{"formula": "Li4Cr3Ti3Sn2O16", "sg": "Cm", "xc": "r²SCAN+U", "formation energy relative to the convex hull [meV/atom]": 21, "ρ_calc [g cm⁻³]": 4.68, "formation energy E_f calculated with spin–orbit coupling (SOC) [eV per atom]": -2.575}
{"formula": "Cs2AgNp3S8", "sg": "P1", "xc": "r²SCAN+rVV10", "formation energy relative to the convex hull [meV/atom]": 100, "crystal binding energy relative to isolated atoms [eV per atom]": 4.65, "ρ_calc [g cm⁻³]": 4.99}
{"formula": "Ra3Hf2Se7", "sg": "I4/mmm", "xc": "r²SCAN+rVV10", "formation energy relative to the convex hull [meV/atom]": 4, "crystal binding energy relative to isolated atoms [eV per atom]": 5.06, "ρ_calc [g cm⁻³]": 7.20, "formation energy E_f calculated with spin–orbit coupling (SOC) [eV per atom]": -1.952}
{"formula": "NaCuNiF6", "sg": "P-31c", "xc": "r²SCAN+U", "formation energy relative to the convex hull [meV/atom]": 0.0, "ρ_calc [g cm⁻³]": 3.90}